ZrAgSn2 [P4/nmm] / DFT (r2SCAN) / imaginary part of the interband dielectric function at 3 eV 17 / imaginary part of the interband dielectric function at 5 eV 10
Zn3InGa2 [C2/m] / DFT (r2SCAN) / volume-normalised absorption cross-section of a small spherical particle in water over 400–700 nm 5.0 μm²/μm³ / volume-normalised absorption cross-section of a small spherical particle in water over 700–1350 nm 1.6 μm²/μm³
elpasolite Cs2LiCeBr6 / hybrid DFT (HSE06) / largest absolute integrated magnetization in any Ce atomic sphere 0.99 Bohr magnetons
YGaN2 [P-3m1] / TASK / strong optical absorption onset E_onset at 10 μm⁻¹ 2.571 eV / power reflection coefficient at 589 nm 24.97 % / refractive index at 589 nm 2.976 / optical constant k at λ = 589 nm 0.235 / refractive index at 193 nm 2.520 / optical constant k at λ = 193 nm 1.406